Simulation summary

Compound	Symmetry	System	Theory	Result
CH₄N₂Te	P2₁2₁2	-	HSE06+BSE	binding energy of the first direct exciton 0.899 eV
wolframite-type O₄ScTa	-	-	HSE06+BSE	binding energy of the first direct exciton 0.678 eV; lowest dipole-allowed exciton energy 5.307 eV; index of refraction n at a wavelength of 589 nm accounting for electron-hole attraction 2.261
ilmenite-type AsLiO₃	R3̄	-	G0W0+BSE	binding energy of the first direct exciton 0.927 eV; lowest dipole-allowed exciton energy 6.191 eV; index of refraction n at a wavelength of 589 nm accounting for electron-hole attraction 1.896
Bi₂O₅S	P1	under 7.5 GPa pressure	HSE06+BSE	binding energy of the first direct exciton 0.351 eV; lowest dipole-allowed exciton energy 3.741 eV; index of refraction n at a wavelength of 589 nm accounting for electron-hole attraction 2.485